At the DFT-r2SCAN level, rhombohedral Sc4Ni2CuGa [R-3m] shows an unscreened plasma frequency of 4.16 eV, a r.m.s. Fermi speed of 4.36 ×10⁵ m/s, a resistivity–mean free path product (ρλ) of 12.8 ×10⁻¹⁶ Ω m², a lowest plasma frequency ωp of 4.08 eV, a ħω_p (max) of 4.20 eV and a resistivity × MFP along the best axis of 12.6 ×10⁻¹⁶ Ω m². At the DFT-r2SCAN level, cubic CeZn [Pm-3m] shows an unscreened plasma frequency of 3.40 eV, a r.m.s. Fermi speed of 2.73 ×10⁵ m/s and a resistivity–mean free path product (ρλ) of 13.6 ×10⁻¹⁶ Ω m². At the DFT-r2SCAN level, tetragonal V3Mo2Fe [P4/mmm] shows an unscreened plasma frequency of 4.40 eV, a r.m.s. Fermi speed of 4.53 ×10⁵ m/s, a resistivity–mean free path product (ρλ) of 12.7 ×10⁻¹⁶ Ω m², a lowest plasma frequency ωp of 2.78 eV, a ħω_p (max) of 5.01 eV and a resistivity × MFP along the best axis of 9.76 ×10⁻¹⁶ Ω m². According to DFT-r2SCAN, tetragonal Ca2RhAu3Ga4 [P-4m2] has an unscreened plasma frequency of 4.57 eV, a r.m.s. Fermi speed of 6.73 ×10⁵ m/s, a resistivity–mean free path product (ρλ) of 16.7 ×10⁻¹⁶ Ω m², a lowest plasma frequency ωp of 2.96 eV, a ħω_p (max) of 5.19 eV and a resistivity × MFP along the best axis of 13.0 ×10⁻¹⁶ Ω m². According to DFT-r2SCAN, tetragonal Pd15PtIn4 [P4/mmm] has an unscreened plasma frequency of 3.72 eV, a r.m.s. Fermi speed of 3.13 ×10⁵ m/s, a resistivity–mean free path product (ρλ) of 13.7 ×10⁻¹⁶ Ω m², a lowest plasma frequency ωp of 3.01 eV, a ħω_p (max) of 4.02 eV and a resistivity × MFP along the best axis of 11.7 ×10⁻¹⁶ Ω m². According to DFT-r2SCAN, tetragonal Ta8Au [I4/mmm] has an unscreened plasma frequency of 4.54 eV, a r.m.s. Fermi speed of 4.63 ×10⁵ m/s, a resistivity–mean free path product (ρλ) of 11.6 ×10⁻¹⁶ Ω m², a lowest plasma frequency ωp of 3.77 eV, a ħω_p (max) of 5.77 eV and a resistivity × MFP along the best axis of 7.03 ×10⁻¹⁶ Ω m². According to DFT-r2SCAN, orthorhombic FeCu2Al3 [Cmmm] has an unscreened plasma frequency of 4.45 eV, a r.m.s. Fermi speed of 6.10 ×10⁵ m/s, a resistivity–mean free path product (ρλ) of 16.1 ×10⁻¹⁶ Ω m², a lowest plasma frequency ωp of 3.52 eV, a ħω_p (max) of 5.13 eV and a resistivity × MFP along the best axis of 11.9 ×10⁻¹⁶ Ω m². At the DFT-r2SCAN level, tetragonal LaNiPdSnSb [P4/nmm] shows an unscreened plasma frequency of 4.34 eV, a r.m.s. Fermi speed of 6.22 ×10⁵ m/s, a resistivity–mean free path product (ρλ) of 17.0 ×10⁻¹⁶ Ω m², a lowest plasma frequency ωp of 3.83 eV, a ħω_p (max) of 4.58 eV and a resistivity × MFP along the best axis of 15.0 ×10⁻¹⁶ Ω m². According to r2SCAN+rVV10, tetragonal La5NSe4 [I4/mmm] has an unscreened plasma frequency of 3.81 eV, a r.m.s. Fermi speed of 5.62 ×10⁵ m/s, a resistivity–mean free path product (ρλ) of 19.5 ×10⁻¹⁶ Ω m², a lowest plasma frequency ωp of 2.71 eV, a ħω_p (max) of 4.25 eV and a resistivity × MFP along the best axis of 15.7 ×10⁻¹⁶ Ω m². At the DFT-r2SCAN level, hexagonal ZrMo2 [P6_3/mmc] shows an unscreened plasma frequency of 4.35 eV, a r.m.s. Fermi speed of 5.18 ×10⁵ m/s, a resistivity–mean free path product (ρλ) of 14.1 ×10⁻¹⁶ Ω m², a lowest plasma frequency ωp of 4.28 eV, a ħω_p (max) of 4.48 eV and a resistivity × MFP along the best axis of 13.7 ×10⁻¹⁶ Ω m². According to DFT-r2SCAN, monoclinic Y3Co2Zn4 [C2/m] has an unscreened plasma frequency of 2.78 eV, a r.m.s. Fermi speed of 3.52 ×10⁵ m/s, a resistivity–mean free path product (ρλ) of 24.2 ×10⁻¹⁶ Ω m², a lowest plasma frequency ωp of 1.83 eV, a ħω_p (max) of 3.86 eV and a resistivity × MFP along the best axis of 14.1 ×10⁻¹⁶ Ω m². According to DFT-r2SCAN, tetragonal PdCu4Al5 [P4/mmm] has an unscreened plasma frequency of 6.16 eV, a r.m.s. Fermi speed of 9.26 ×10⁵ m/s, a resistivity–mean free path product (ρλ) of 13.2 ×10⁻¹⁶ Ω m², a lowest plasma frequency ωp of 4.90 eV, a ħω_p (max) of 6.70 eV and a resistivity × MFP along the best axis of 11.2 ×10⁻¹⁶ Ω m². According to DFT-r2SCAN, YB [P4/mmm] has an unscreened plasma frequency of 2.21 eV, a r.m.s. Fermi speed of 3.22 ×10⁵ m/s, a resistivity–mean free path product (ρλ) of 34.6 ×10⁻¹⁶ Ω m², a lowest plasma frequency ωp of 1.68 eV, a ħω_p (max) of 3.01 eV and a resistivity × MFP along the best axis of 20.4 ×10⁻¹⁶ Ω m². At the DFT-r2SCAN level, HfRh [Pm-3m] shows an unscreened plasma frequency of 7.14 eV, a r.m.s. Fermi speed of 6.22 ×10⁵ m/s and a resistivity–mean free path product (ρλ) of 6.24 ×10⁻¹⁶ Ω m². At the DFT-r2SCAN level, tetragonal SrGa2Al2 [I4/mmm] shows an unscreened plasma frequency of 4.92 eV, a r.m.s. Fermi speed of 9.09 ×10⁵ m/s, a resistivity–mean free path product (ρλ) of 20.2 ×10⁻¹⁶ Ω m², a lowest plasma frequency ωp of 2.94 eV, a ħω_p (max) of 5.65 eV and a resistivity × MFP along the best axis of 16.1 ×10⁻¹⁶ Ω m². At the DFT-r2SCAN level, cubic ytterbium dodecaboride (YbB12) [Fm-3m] shows an unscreened plasma frequency of 1.46 eV, a r.m.s. Fermi speed of 1.51 ×10⁵ m/s and a resistivity–mean free path product (ρλ) of 50.0 ×10⁻¹⁶ Ω m². At the DFT-r2SCAN level, hexagonal CeNi5Sn [P6_3/mmc] shows an unscreened plasma frequency of 1.60 eV, a r.m.s. Fermi speed of 1.40 ×10⁵ m/s, a resistivity–mean free path product (ρλ) of 28.6 ×10⁻¹⁶ Ω m², a lowest plasma frequency ωp of 1.54 eV, a ħω_p (max) of 1.71 eV and a resistivity × MFP along the best axis of 26.2 ×10⁻¹⁶ Ω m². At the DFT-r2SCAN level, orthorhombic HfCu5Au6 [Immm] shows an unscreened plasma frequency of 5.12 eV, a r.m.s. Fermi speed of 7.22 ×10⁵ m/s, a resistivity–mean free path product (ρλ) of 14.2 ×10⁻¹⁶ Ω m², a lowest plasma frequency ωp of 3.66 eV, a ħω_p (max) of 5.90 eV and a resistivity × MFP along the best axis of 11.4 ×10⁻¹⁶ Ω m². At the DFT-r2SCAN level, Sc2Ga2Te [R-3m] shows an unscreened plasma frequency of 2.43 eV, a r.m.s. Fermi speed of 5.55 ×10⁵ m/s, a resistivity–mean free path product (ρλ) of 47.0 ×10⁻¹⁶ Ω m², a lowest plasma frequency ωp of 2.42 eV, a ħω_p (max) of 2.43 eV and a resistivity × MFP along the best axis of 46.7 ×10⁻¹⁶ Ω m². According to DFT-r2SCAN, Ca2Pd3GaAl4 [P-4m2] has an unscreened plasma frequency of 5.16 eV, a r.m.s. Fermi speed of 6.34 ×10⁵ m/s, a resistivity–mean free path product (ρλ) of 12.5 ×10⁻¹⁶ Ω m², a lowest plasma frequency ωp of 3.47 eV, a ħω_p (max) of 5.82 eV and a resistivity × MFP along the best axis of 9.81 ×10⁻¹⁶ Ω m². According to DFT-r2SCAN, AuSn3 [I4/mmm] has an unscreened plasma frequency of 7.67 eV, a r.m.s. Fermi speed of 13.0 ×10⁵ m/s, a resistivity–mean free path product (ρλ) of 11.5 ×10⁻¹⁶ Ω m², a lowest plasma frequency ωp of 3.68 eV, a ħω_p (max) of 9.02 eV and a resistivity × MFP along the best axis of 8.54 ×10⁻¹⁶ Ω m². At the DFT-r2SCAN level, orthorhombic TbPtGe2 [Immm] shows an unscreened plasma frequency of 3.43 eV, a r.m.s. Fermi speed of 5.64 ×10⁵ m/s, a resistivity–mean free path product (ρλ) of 25.6 ×10⁻¹⁶ Ω m², a lowest plasma frequency ωp of 2.44 eV, a ħω_p (max) of 4.13 eV and a resistivity × MFP along the best axis of 18.7 ×10⁻¹⁶ Ω m². According to DFT-r2SCAN, monoclinic SrMg3Zn2 [C2/m] has an unscreened plasma frequency of 4.80 eV, a r.m.s. Fermi speed of 6.19 ×10⁵ m/s, a resistivity–mean free path product (ρλ) of 14.5 ×10⁻¹⁶ Ω m², a lowest plasma frequency ωp of 3.93 eV, a ħω_p (max) of 5.45 eV and a resistivity × MFP along the best axis of 11.8 ×10⁻¹⁶ Ω m². At the DFT-r2SCAN level, monoclinic Ta5Cu [C2/m] shows an unscreened plasma frequency of 4.70 eV, a r.m.s. Fermi speed of 4.29 ×10⁵ m/s, a resistivity–mean free path product (ρλ) of 10.2 ×10⁻¹⁶ Ω m², a lowest plasma frequency ωp of 3.44 eV, a ħω_p (max) of 5.78 eV and a resistivity × MFP along the best axis of 6.61 ×10⁻¹⁶ Ω m².